{"formula": "Pt2NiZn", "sg": "I4/mmm", "case": "(100) surface, 9.7 Å film", "xc": "PBEsol+DMFT", "electronic heat capacity coefficient γ [mJ/(mol K²)]": 30.212}
{"formula": "tetragonal Co3PtN", "sg": "P-4m2", "xc": "PBEsol+DMFT", "remark": "not the ground state", "electronic heat capacity coefficient γ [mJ/(mol K²)]": 85.10}
{"formula": "CuCo3Ni2", "sg": "Amm2", "xc": "PBEsol+DMFT", "electronic heat capacity coefficient γ [mJ/(mol K²)]": 131.88}
{"formula": "tetragonal Sc6Co2NiPt3", "sg": "I4mm", "xc": "PBEsol+DMFT", "electronic heat capacity coefficient γ [mJ/(mol K²)]": 29.39}
{"formula": "TiSi2-type TiGe2", "xc": "PBEsol+DMFT", "electronic heat capacity coefficient γ [mJ/(mol K²)]": 2.826}
{"formula": "tetragonal TiMn2In", "sg": "P4/mmm", "case": "in the TiMn2Al lattice", "xc": "PBEsol+DMFT", "electronic heat capacity coefficient γ [mJ/(mol K²)]": 69.48}
{"formula": "tetragonal CsCo2P2", "sg": "I4/mmm", "case": "ε_[001] = -0.8%, uniaxial", "xc": "PBEsol+DMFT", "electronic heat capacity coefficient γ [mJ/(mol K²)]": 7.360}
{"formula": "LaPd2GeSi", "sg": "I4mm", "case": "on the lattice of LaCu2GeSi", "xc": "PBEsol+DMFT", "electronic heat capacity coefficient γ [mJ/(mol K²)]": 5.145}
{"formula": "NiZn2O4", "sg": "Imma", "case": "-2.25% biaxial strain in the (010) plane, other dimensions held", "xc": "PBEsol+DMFT", "electronic heat capacity coefficient γ [mJ/(mol K²)]": 15.001}
{"formula": "trigonal Sr3HfRu2O9", "sg": "P-3m1", "xc": "PBEsol+DMFT", "electronic heat capacity coefficient γ [mJ/(mol K²)]": 150.9}
{"formula": "rhombohedral Zr3NbS8", "sg": "R-3m", "case": "two-dimensional (2D) nanosheet, 1L nanosheet", "xc": "PBEsol+DMFT", "electronic heat capacity coefficient γ [mJ/(mol K²)]": 20.94}
{"formula": "tetragonal Ti2CrIr2NiAl2", "sg": "P-4m2", "case": "in the Ti2CrIr2NiGa2 lattice", "xc": "PBEsol+DMFT", "electronic heat capacity coefficient γ [mJ/(mol K²)]": 29.712}